Computed values

r2SCAN+U gives ZnCoMnO$_3$ (Cc) a largest altermagnetic band splitting of 0.16 eV, an average altermagnetic spin splitting of 0.040 eV and an energy of the lowest non-altermagnetic order relative to the lowest altermagnetic order of 1.1 meV per magnetic atom.

LDA predicts that InBPSb (P3m1) has a ΔH$_f$ of 0.14 eV per atom.